Computed values

HSE gives Fe<sub>2</sub>MnI<sub>8</sub> (C2/m, #12) a calculated smallest direct gap of 2.09 eV and a calculated band gap with SOC of 1.93 eV.
r²SCAN+rVV10 predicts that TlNa<sub>3</sub>K<sub>2</sub>I<sub>6</sub> (C2/m, #12) has a calculated smallest direct gap of 3.85 eV and a calculated band gap with SOC of 3.33 eV.
HSE predicts that C11H12N2O3S (P-1) has a calculated smallest direct gap of 3.99 eV and a calculated band gap with SOC of 3.96 eV.
HSE gives Na6CoF8 (Fm-3m) a calculated smallest direct gap of 5.15 eV.
HSE predicts that Sn<sub>4</sub>OF<sub>6</sub> (P2<sub>1</sub>2<sub>1</sub>2<sub>1</sub>, #19) has a calculated smallest direct gap of 4.41 eV, a calculated band gap with SOC of 3.93 eV and a calculated smallest direct gap including spin–orbit coupling (SOC) of 4.38 eV.
HSE predicts that ordered Sr<sub>0.5</sub>Ca<sub>0.5</sub>At<sub>2</sub> (P2/m, #10) has a calculated smallest direct gap of 3.71 eV, a calculated band gap with SOC of 2.77 eV and a calculated smallest direct gap including spin–orbit coupling (SOC) of 2.77 eV.
r²SCANh predicts that RuTi<sub>2</sub>O<sub>6</sub> (Pmn2<sub>1</sub>, #31) has a calculated smallest direct gap of 1.26 eV, a density of 5.20 g/cm3 and a decomposition energy (negative if stable) of 30 meV atom⁻¹.
HSE predicts that In2SnS5 (P1) has a calculated smallest direct gap of 2.41 eV, a calculated band gap with SOC of 2.41 eV and a calculated smallest direct gap including spin–orbit coupling (SOC) of 2.41 eV.
HSE predicts that Cs2LiAlAs2 (Ibam) has a calculated smallest direct gap of 2.25 eV and a calculated band gap with SOC of 2.11 eV.
HSE gives Li3CoH6 (C2/m) a calculated smallest direct gap of 4.96 eV and a calculated band gap with SOC of 4.48 eV.
HSE predicts that C13H8ClNO4 (Cc) has a calculated smallest direct gap of 3.30 eV and a calculated band gap with SOC of 3.30 eV.
HSE predicts that alpha-cesium tetraiodocadmate (P2<sub>1</sub>/m, #11) has a calculated smallest direct gap of 3.77 eV, a calculated band gap with SOC of 3.54 eV and a calculated smallest direct gap including spin–orbit coupling (SOC) of 3.54 eV.
r²SCAN gives WTi<sub>2</sub>CoN<sub>5</sub> (P1, #1) a calculated smallest direct gap of 0.67 eV.
HSE predicts that cobalt(III) phosphate (CoPO<sub>4</sub>) (P2<sub>1</sub>, #4) has a calculated smallest direct gap of 3.03 eV.
r²SCAN+rVV10 gives Cs2NaNpBr6 (Fm-3m) a calculated smallest direct gap of 1.88 eV and a calculated band gap with SOC of 1.71 eV.
HSE gives AgPuH2Br8 (P-1) a calculated smallest direct gap of 0.85 eV.
HSE predicts that Ba<sub>2</sub>AsI (R-3m, #166) has a calculated smallest direct gap of 1.91 eV, a density of 4.68 g/cm3 and a decomposition energy (negative if stable) of -70 meV atom⁻¹.
HSE gives Li2Sr3(O2)4 (C2/m) a calculated smallest direct gap of 5.04 eV, a calculated band gap with SOC of 5.03 eV, a density of 4.11 g/cm3 and a decomposition energy (negative if stable) of 49 meV atom⁻¹.
HSE predicts that C<sub>6</sub>H<sub>6</sub>CdCl<sub>2</sub>N<sub>4</sub> (P2<sub>1</sub>/c, #14) has a calculated smallest direct gap of 4.22 eV and a calculated band gap with SOC of 4.22 eV.
HSE gives Tl2Ni(CN)4 (P21/c) a calculated smallest direct gap of 3.58 eV, a calculated band gap with SOC of 3.19 eV and a calculated smallest direct gap including spin–orbit coupling (SOC) of 3.44 eV.
HSE gives Sr2CePaP4 (P2/m) a calculated smallest direct gap of 0.82 eV.
HSE gives magnesium oxide (MgO) (Ibam, #72) a calculated smallest direct gap of 4.82 eV and a calculated band gap with SOC of 4.82 eV. When MgO (Fm-3m) is measured, the band gap is 8.0 eV (probably optical gap) and the band gap is 7.7 eV (approximate).
r²SCAN+U gives beta-chromium(III) phosphate a calculated smallest direct gap of 2.92 eV.
HSE predicts that Na2Ag2NpTe4 (C2/m) has a calculated smallest direct gap of 0.74 eV.
r²SCAN+U gives TiInTlF<sub>6</sub> (Cm, #8) a calculated smallest direct gap of 2.84 eV, a calculated band gap with SOC of 2.75 eV and a calculated smallest direct gap including spin–orbit coupling (SOC) of 2.83 eV.
HSE gives VPtB<sub>5</sub>P<sub>6</sub>O<sub>26</sub> (Pnc2, #30) a calculated smallest direct gap of 1.89 eV.
HSE06+D3 gives SnBi<sub>2</sub>Se<sub>4</sub> (R-3m, #166) a calculated smallest direct gap of 0.52 eV, a density of 7.50 g/cm3 and a decomposition energy (negative if stable) of 10 meV atom⁻¹.
HSE gives α-nickel(II) pyrophosphate (P2<sub>1</sub>/c, #14) a calculated smallest direct gap of 5.03 eV.
HSE predicts that Hg2BiKF8 (Pmmm, orthorhombic) has a calculated smallest direct gap of 4.43 eV, a calculated band gap with SOC of 3.92 eV and a calculated smallest direct gap including spin–orbit coupling (SOC) of 4.33 eV.
rev-vdW-DF2 predicts that NO3Br (P21/m) has a calculated smallest direct gap of 2.46 eV.
HSE gives KH<sub>3</sub>S (Pmc2<sub>1</sub>, #26) a calculated smallest direct gap of 4.94 eV and a calculated band gap with SOC of 4.70 eV.
HSE predicts that YbK<sub>3</sub>Si<sub>2</sub>O<sub>7</sub> (P6<sub>3</sub>/mcm, #193) has a calculated smallest direct gap of 4.55 eV.